Calculated properties

## TiW3 [Fm-3m]
DFT (r2SCAN) results
cell volume V (Z = 4): 253.3 Å³

## rhombohedral Ru3PtGa4 [#166]
SevenNet-l3i5 (machine-learned potential) results
unit cell volume (hexagonal axes): 341.7 Å³
number of formula units Z: 3
volume per atom: 14.24 Å³

## zinc blende molybdenum mononitride
SevenNet-l3i5 (machine-learned potential) results
unit-cell volume: 102.2 Å³
number of formula units Z: 4

## monoclinic Sc2PtSn [#11]
DFT-PBEsol results
unit cell volume: 161.7 Å³
number of atoms in the cell: 8